* hexagonal Nb4AlC2As [P-6m2]: DFT-r2SCAN mean atoms-in-molecules (AIM) charge on Nb 1.28 e, mean atoms-in-molecules (AIM) charge on Al -0.30 e, mean atoms-in-molecules (AIM) charge on C -1.86 e, mean atoms-in-molecules (AIM) charge on As -1.08 e
* monoclinic rubidium cerium thorium sulfide Rb2CeThS4 [P2/m]: r2SCAN+rVV10 electronic density of states at the Fermi level N(EF) 0.62 per eV per atom